First-principles data

With LDA+U+SOC, we obtain for CmCl<sub>3</sub> (P6<sub>3</sub>/m) (sheared by +1.2% between the [11-20] and [1-100] axes) a magnetic moment per atom of 1.65 Bohr magnetons per atom.